First-principles data

RbBa2(N3)5 (P2/c) / r²SCAN / d_NN(N–N) 1.17 Å / NN Ba–N separation 2.85 Å / NN Rb–N separation 3.05 Å
Ti7Rh4Ir2B8 (Pm) / r²SCAN / d_NN(B–B) 1.78 Å / NN Rh–B separation 2.22 Å / NN Ir–B separation 2.23 Å / NN Ti–B separation 2.34 Å
Aurivillius-phase BaBi2Nb2O9 / r²SCAN / modulus of the bismuth nuclear quadrupole coupling e²Qq/h 189 MHz / highest pure quadrupole resonance frequency of bismuth 31.5 MHz / main component V_zz of the EFG tensor at Nb 1.24 ×10²¹ V/m² / EFG asymmetry (Nb) 0.00 / modulus of the niobium nuclear quadrupole coupling e²Qq/h 9.63 MHz / highest pure quadrupole resonance frequency of niobium 1.60 MHz
CaCoF6 (R-3), at 300 K / r²SCAN+U / lattice thermal conductivity κ_L of an individual 100 nm crystallite along the a axis 1.3 W/(m K) / lattice contribution to the thermal conductivity along b within one grain of size 100 nm 1.3 W/(m K) / intragrain lattice thermal conductivity along c for a grain size of 100 nm 1.9 W/(m K)
Co2F5 (P-1) / HSE / maximum absolute site-projected moment within Co spheres 3.14 Bohr magnetons / maximum absolute site-projected moment within F spheres 0.12 Bohr magnetons
amorphous Mo74Si26 (at.%) / r²SCAN (remark: a learned potential made the glass; this method failed its lab check) / total thermal conductivity at 300 K 5.55 W/(m K) / κ_e at 300 K 4.86 W/(m K) / lattice thermal conductivity κ_L at 300 K 0.69 W/(m K)
Zn2Ni3O8 (C2/m), at 600 K / r²SCAN+U / cutoff frequency for 50% of the phonon heat transport in 100 nm grains 89 cm-1 / cutoff frequency for 90% of the phonon heat transport in 100 nm grains 321 cm-1
Sr2ZnAl2 (C2/m) / r²SCAN / ε_2^inter(3 eV) 12 / ε_2^inter(5 eV) 3.8
Rb2CdO2 (Pbcn), electrons as charge carriers / HSE06+SOC / largest ratio of power factor to scattering time at 300 K 2.6 ×10¹⁰ W/(m K² s) / largest ratio of power factor to scattering time at 600 K 7.1 ×10¹⁰ W/(m K² s) / largest ratio of power factor to scattering time at 900 K 13 ×10¹⁰ W/(m K² s)
PbTe2 (Pa-3) / r²SCAN and r²SCAN+rVV10 / total (electronic + ionic) dielectric constant 25.6
SrLa3Si4 (Imm2) / r²SCAN+rVV10 / maximum magnetic moment on an individual atom 0.16 Bohr magnetons / saturation magnetisation μ_0M_s 0.00 T / absolute spin polarisation at the Fermi level 0.00 % / energy of the lowest non-ferromagnetic order relative to the ferromagnetic state -7 meV per magnetic atom
formic acid (CH2O2) / r²SCAN+rVV10 / elastic stiffness constant C44 14.1 GPa / elastic stiffness constant C55 6.0 GPa / elastic stiffness constant C66 3.7 GPa
NaP15 (P-1), valence-band holes / HSE06+SOC / largest ratio of power factor to scattering time at 300 K 11 ×10¹⁰ W/(m K² s) / largest ratio of power factor to scattering time at 600 K 14 ×10¹⁰ W/(m K² s) / largest ratio of power factor to scattering time at 900 K 18 ×10¹⁰ W/(m K² s)
LaMnRuAs2 (I-4m2) / r²SCAN+SOC / anisotropy constant K 0.49 MJ/m³ / magnetocrystalline anisotropy energy 0.30 meV per magnetic atom
W3MoS8 (P-6m2), at 600 K / r²SCAN+rVV10 / phonon thermal conductivity 59 W/(m K) / k_L (no isotope scattering) 67 W/(m K) / phonon thermal conductivity for a grain size of 100 nm 23 W/(m K) / phonon thermal diffusivity D_ph 27 mm²/s / volumetric heat capacity at constant volume 2.19 MJ/(m³ K) / heat-capacity-weighted anharmonic phonon linewidth as a percentage of frequency 0.35
Cu2GeO3 (Cc) / r²SCAN / F_vib(50 K) 58 meV per atom / F_vib(100 K) 54 meV per atom / F_vib(200 K) 39 meV per atom / F_vib(298 K) 16 meV per atom / F_vib(600 K) -93 meV per atom / F_vib(1000 K) -292 meV per atom
Sr4SnS5 (R-3m) / PBEsol0 / theoretical band-gap energy 3.02 eV
ScFe4Si2 (Pnnm), (121) surface / r²SCAN / vacuum work function 4.24 eV
CaY2 (I4/mmm) / r²SCAN / lightness (L*) 81 / CIELAB red-green coordinate a* 0.00 / yellowness (b*) 2 / C* 2
K4Au6S5 (P-62c) / r²SCAN+rVV10 shifted to the HSE06 gap / index of refraction at 589 nm for light polarized perpendicular to the c-axis 2.46 / refractive index along the c axis at 589 nm 2.62
Ra2AcNbO6 (C2/m) / r²SCAN shifted to the HSE06 gap / refractive index n (λ → ∞) 2.05 / electronic dielectric constant 4.20 / refractive index at a wavelength of 589 nm 2.10 / zero-frequency electronic birefringence Δn(0) 0.012 / birefringence at a wavelength of 589 nm 0.013 / Abbe's number 33
Ba2ThS6 (P42/nmc) / r²SCAN+rVV10 / avg. Bader charge (Ba) 1.52 e / avg. Bader charge (Th) 2.33 e / avg. Bader charge (S) -0.89 e
HfZrO4 (P21), electrons as charge carriers / PBEsol on HSE06 bands+SOC (remark: Along at least one direction, the mobility isn't converged) / carrier drift mobility in the a direction at 300 K 5.7 cm² V⁻¹ s⁻¹ / μ_drift (∥ b, 300 K) 7.6 cm² V⁻¹ s⁻¹ / c-axis drift mobility (300 K) 3.4 cm² V⁻¹ s⁻¹
wurtzite CdSe (P63mc) / BEEF-vdW / theoretical band-gap energy 0.54 eV [measured: band gap 1.8 eV (295 K)]
Pm-3m VTc(100) on P3121 Te(10-10) / r²SCAN+rVV10 (remark: this method failed a lab check: work of separation) / ideal work of separation (W_sep) 3.25 J/m²
C6H8AuN3 (C2/m) / r²SCAN+rVV10 shifted to the HSE06 gap / refractive index at 589 nm in a direction 15° from the a axis 1.90 / principal refractive index at 589 nm (axis inclined 33° to c) 1.99 / n (E ∥ b, λ = 589 nm) 2.45
InSiTe (R-3m) / r²SCAN+rVV10 / E_hull 100 meV per atom / crystal binding energy relative to isolated atoms 3.52 eV/atom / density 5.02 g/cm^3 / formation energy with SOC -0.190 eV/atom
Ca2BiF (P4/nmm) / r²SCAN shifted to the HSE06 gap / refractive index n (λ → ∞) 2.70 / electronic dielectric constant 7.28 / refractive index at a wavelength of 589 nm 3.30 / zero-frequency electronic birefringence Δn(0) 0.107 / birefringence at a wavelength of 589 nm 0.538 / direct-transition absorption onset at α = 1 × 10⁴ cm⁻¹ 2.06 eV
Ag2NiCr2S6 (C2/m) / r²SCAN / elastic stiffness constant C44 2.6 GPa / elastic stiffness constant C55 7.5 GPa / elastic stiffness constant C66 41.3 GPa / elastic stiffness constant C15 7.4 GPa / elastic stiffness constant C25 3.4 GPa / elastic stiffness constant C35 28.3 GPa
Ti2CBi (P63/mmc) / r²SCAN / Bi 6p PDOS per atom integrated over occupied states 3.5 / occupied Bi 6p band center relative to the Fermi level -3.80 eV
BiSnTaO6 (P-31c) / r²SCAN / main component V_zz of the EFG tensor at Ta 10.9 ×10²¹ V/m² / EFG asymmetry (Ta) 0.00 / modulus of the tantalum nuclear quadrupole coupling e²Qq/h 833 MHz / highest pure quadrupole resonance frequency of tantalum 178 MHz / main component V_zz of the EFG tensor at O -4.67 ×10²¹ V/m² / EFG asymmetry (O) 0.94
Ba2(NO3)(OH)3 (P-62m) / r²SCAN (remark: signs depend on the cell's orientation) / piezoelectric modulus d11 -6.0 pC/N